DFT results

r²SCAN+rVV10 gives amorphous In-Ga-Sn-O (cation ratio In:Ga:Sn = 46:37:17) (remark: a learned potential made the glass) a S_vib(300 K) of 2.51 k_B per atom and a zero-point energy per atom of 65.7 meV per atom.

r2SCAN meta-GGA gives amorphous Zr–Si–B (79 at.% Zr, 8 at.% Si and 13 at.% B) (remark: a learned potential made the glass) a S_vib(300 K) of 4.05 k_B per atom and a zero-point energy per atom of 35.0 meV per atom.

r²SCAN+rVV10 gives amorphous Ge–As–Sb–Se (12 at.% Ge, 17 at.% As, 27 at.% Sb and 44 at.% Se) (remark: a learned potential made the glass) a S_vib(300 K) of 5.10 k_B per atom and a zero-point energy per atom of 24.6 meV per atom.

r²SCAN+rVV10 predicts that amorphous aluminum magnesium oxide (Mg/(Al+Mg) = 0.14) (remark: a learned potential made the glass) has a S_vib(300 K) of 1.61 k_B per atom and a zero-point energy per atom of 89.4 meV per atom.

r²SCAN+rVV10 gives amorphous SiBC (atomic ratio Si:B:C = 10:35:55, density 2.907 g/cm³) (remark: a learned potential made the glass) a S_vib(300 K) of 0.794 k_B per atom and a zero-point energy per atom of 136 meV per atom.

r²SCAN+rVV10 gives amorphous silicon barium oxide (Ba/(Si+Ba) = 0.05) (remark: a learned potential made the glass) a S_vib(300 K) of 1.74 k_B per atom and a zero-point energy per atom of 103 meV per atom.

r2SCAN meta-GGA predicts that amorphous Ta–Zr (53 at.% Ta and 47 at.% Zr) (remark: a learned potential made the glass; some cells are partly ordered) has a S_vib(300 K) of 4.88 k_B per atom and a zero-point energy per atom of 23.3 meV per atom.

r²SCAN+rVV10 predicts that amorphous SiCaOx (Si:Ca = 60:40) (remark: a learned potential made the glass) has a S_vib(300 K) of 2.00 k_B per atom and a zero-point energy per atom of 89.1 meV per atom.

r²SCAN+rVV10 gives amorphous silicon boron oxide (B/(Si+B) = 0.23) (remark: a learned potential made the glass) a S_vib(300 K) of 1.67 k_B per atom and a zero-point energy per atom of 110 meV per atom.

r2SCAN meta-GGA predicts that amorphous Zr79Si21 (remark: a learned potential made the glass) has a S_vib(300 K) of 4.14 k_B per atom and a zero-point energy per atom of 31.4 meV per atom.

r²SCAN+rVV10 gives amorphous SnGaInZnOx (Sn:Ga:In:Zn = 52:27:11:10) (remark: a learned potential made the glass) a S_vib(300 K) of 2.41 k_B per atom and a zero-point energy per atom of 67.8 meV per atom.

r²SCAN+rVV10 predicts that amorphous Si₀.₈₇₇C₀.₁₂₃:H (35 at.% H, density 2.213 g/cm³) (remark: a learned potential made the glass; the alloy has partly unmixed) has a S_vib(300 K) of 1.80 k_B per atom and a zero-point energy per atom of 139 meV per atom.

r²SCAN+rVV10 predicts that amorphous SiPKOx (Si:P:K = 55:30:15) (remark: a learned potential made the glass; the cells have voids) has a S_vib(300 K) of 1.96 k_B per atom and a zero-point energy per atom of 100 meV per atom.

r²SCAN+rVV10 gives amorphous Si85Sr15 oxide (remark: a learned potential made the glass) a S_vib(300 K) of 1.89 k_B per atom and a zero-point energy per atom of 98.5 meV per atom.

r²SCAN+rVV10 gives amorphous As11Ge5Se84 (remark: a learned potential made the glass) a S_vib(300 K) of 5.22 k_B per atom and a zero-point energy per atom of 25.3 meV per atom.

r²SCAN+rVV10 gives amorphous La49Si23Zr16Sc12 oxide (remark: a learned potential made the glass) a S_vib(300 K) of 2.55 k_B per atom and a zero-point energy per atom of 68.2 meV per atom.

r²SCAN+rVV10 predicts that amorphous Ge–Te–S (5 at.% Ge, 52 at.% Te and 43 at.% S) (remark: a learned potential made the glass) has a S_vib(300 K) of 5.06 k_B per atom and a zero-point energy per atom of 28.0 meV per atom.

r²SCAN+rVV10 predicts that amorphous Zn-In-Sn-O (cation ratio Zn:In:Sn = 43:33:24) (remark: a learned potential made the glass) has a S_vib(300 K) of 2.71 k_B per atom and a zero-point energy per atom of 61.0 meV per atom.

r²SCAN+rVV10 gives amorphous Ge–Sb–Se (7 at.% Ge, 32 at.% Sb and 61 at.% Se) (remark: a learned potential made the glass) a S_vib(300 K) of 5.29 k_B per atom and a zero-point energy per atom of 23.2 meV per atom.

r²SCAN+rVV10 predicts that amorphous TaTiLaOx (Ta:Ti:La = 50:30:20) (remark: a learned potential made the glass) has a S_vib(300 K) of 2.44 k_B per atom and a zero-point energy per atom of 69.6 meV per atom.

r2SCAN meta-GGA gives amorphous Co–Fe–P (59 at.% Co, 30 at.% Fe and 11 at.% P) (remark: a learned potential made the glass; some cells are partly ordered) a S_vib(300 K) of 3.48 k_B per atom and a zero-point energy per atom of 38.3 meV per atom.

r²SCAN+rVV10 predicts that amorphous GaSe (atomic ratio Ga:Se = 30:70) (remark: a learned potential made the glass) has a S_vib(300 K) of 4.76 k_B per atom and a zero-point energy per atom of 27.4 meV per atom.

r²SCAN+rVV10 predicts that amorphous B–C–N (48 at.% B, 13 at.% C and 39 at.% N, density 3.109 g/cm³) (remark: a learned potential made the glass; the glass is under strong stress) has a S_vib(300 K) of 0.616 k_B per atom and a zero-point energy per atom of 150 meV per atom.

r²SCAN+rVV10 predicts that amorphous zinc germanium oxide (Ge/(Zn+Ge) = 0.21) (remark: a learned potential made the glass) has a S_vib(300 K) of 2.69 k_B per atom and a zero-point energy per atom of 63.3 meV per atom.

r²SCAN+rVV10 predicts that amorphous Hf-Y-Mg-O-N (cation ratio Hf:Y:Mg = 62:20:18, N/(N+O) = 0.3) (remark: a learned potential made the glass) has a S_vib(300 K) of 2.45 k_B per atom and a zero-point energy per atom of 66.1 meV per atom.

r²SCAN+rVV10 predicts that amorphous SiAlOx (Si:Al = 58:42) (remark: a learned potential made the glass) has a S_vib(300 K) of 1.70 k_B per atom and a zero-point energy per atom of 99.3 meV per atom.

r2SCAN meta-GGA gives amorphous Ni–Si (66 at.% Ni and 34 at.% Si) (remark: a learned potential made the glass) a S_vib(300 K) of 3.26 k_B per atom and a zero-point energy per atom of 43.2 meV per atom.

r²SCAN+rVV10 predicts that amorphous Ag–Ge–Si–S (20 at.% Ag, 19 at.% Ge, 11 at.% Si and 50 at.% S) (remark: a learned potential made the glass) has a S_vib(300 K) of 4.13 k_B per atom and a zero-point energy per atom of 38.5 meV per atom.

r²SCAN+rVV10 predicts that amorphous GeTeS (atomic ratio Ge:Te:S = 30:50:20) (remark: a learned potential made the glass) has a S_vib(300 K) of 5.11 k_B per atom and a zero-point energy per atom of 26.3 meV per atom.

r2SCAN meta-GGA gives amorphous Fe–Co–B (53 at.% Fe, 14 at.% Co and 33 at.% B) (remark: a learned potential made the glass) a S_vib(300 K) of 2.67 k_B per atom and a zero-point energy per atom of 56.9 meV per atom.

r²SCAN+rVV10 gives amorphous Si₀.₄₂₁N₀.₅₇₉:H (5 at.% H, density 2.577 g/cm³) (remark: a learned potential made the glass; the glass is under strong stress) a S_vib(300 K) of 1.24 k_B per atom and a zero-point energy per atom of 115 meV per atom.

r²SCAN+rVV10 gives amorphous AlSiKBOx (Al:Si:K:B = 28:27:25:20) (remark: a learned potential made the glass) a S_vib(300 K) of 2.10 k_B per atom and a zero-point energy per atom of 94.9 meV per atom.